First-principles data

[r²SCAN+rVV10] I-42d AgGaSe2(103) on I-42d CuInSe2(103), fit 2: interface separation energy = 1.35 J m⁻², shortest interfacial contact distance = 2.40 Å
[r²SCAN+rVV10] Chevrel-phase Mo3Te4(10-11) on a monoclinic ScNbO4(010) substrate (remark: this method failed a lab check: work of separation): interface separation energy = 0.522 J m⁻²
[r²SCAN+rVV10] P42/mnm MgF2(100) on C2/c GdNbO4(010): interface separation energy = 1.35 J m⁻², shortest interfacial contact distance = 2.07 Å, interfacial dipole energy = 1.19 eV
[r²SCAN+rVV10] hexagonal MoSe2(0001) on a cubic InP(110) substrate: interface separation energy = 0.273 J m⁻², shortest interfacial contact distance = 3.33 Å, interfacial dipole energy = -0.0505 eV
[r²SCAN+rVV10] Ti(0001)/HfC(001) stack: work of interfacial separation per unit area = 3.51 J m⁻², work of adhesion (limited to the metal's work of cohesion) = 3.51 J m⁻², wetting angle = 63 degrees, vertical distance across the interface = 1.77 Å
[r²SCAN+rVV10] orthorhombic MgTi2O5(001) on an α-BiNbO4(010) substrate: interface separation energy = 1.39 J m⁻², shortest interfacial contact distance = 1.96 Å, interfacial dipole energy = 0.0649 eV
[r²SCAN+rVV10] rhombohedral RbYS2(0001) on a rhombohedral RbLuO2(0001) substrate, coincidence cell 2: interface separation energy = 1.12 J m⁻², shortest interfacial contact distance = 2.62 Å, interfacial dipole energy = 0.0645 eV
[r²SCAN+rVV10] I-4 ZnAl2Se4(001) on P4/nmm AgLaOS(001): interface separation energy = 1.72 J m⁻², shortest interfacial contact distance = 2.23 Å, interfacial dipole energy = 0.72 eV
[r²SCAN+rVV10] cubic Fe(110) on a trigonal GeO2(01-11) substrate, coincidence cell 2 (remark: this method failed a lab check: work of separation): interface separation energy = 2.35 J m⁻²
[r²SCAN+rVV10] orthorhombic P2O5(100) on a cubic CdSe(110) substrate: interface separation energy = 0.122 J m⁻², shortest interfacial contact distance = 2.70 Å, interfacial dipole energy = -0.241 eV
[r²SCAN+rVV10] V(110) on TiN(001) (rock salt structure): work of interfacial separation per unit area = 3.58 J m⁻², work of adhesion (limited to the metal's work of cohesion) = 3.58 J m⁻², wetting angle = 77 degrees, vertical distance across the interface = 1.89 Å
[r²SCAN+rVV10] orthorhombic BaCu2Se2(100) on a rhombohedral InSe(0001) substrate, coincidence cell 2: interface separation energy = 0.517 J m⁻², shortest interfacial contact distance = 2.39 Å, interfacial dipole energy = 0.222 eV
[r²SCAN+rVV10] scheelite-type CaZnF4(112) on a tetragonal TeO2(110) substrate: interface separation energy = 0.62 J m⁻², shortest interfacial contact distance = 1.94 Å, interfacial dipole energy = 1.46 eV
[r²SCAN+rVV10] cubic Dy2O3(110) on a tetragonal ZrO2(100) substrate: interface separation energy = 3.14 J m⁻², shortest interfacial contact distance = 2.09 Å, interfacial dipole energy = -1.14 eV
[r²SCAN+rVV10] Pnma IrSi(101) on F-43m ScPtSb(110) (remark: this method failed a lab check: work of separation): interface separation energy = 2.45 J m⁻²
[r²SCAN+rVV10] tetragonal Sn(100) on a cubic SrTiO3(100) substrate (remark: this method failed a lab check: work of separation): interface separation energy = 0.60 J m⁻²